Computed values

Mn3Si (P63/mmc), spins up-up-down
functional: PBEsol
remark: doubtful: the cells may differ in a second way, such as a distortion that only some of them made, so their differences needn't come from the stated change
energy relative to the parallel start: -21.12 meV per Mn atom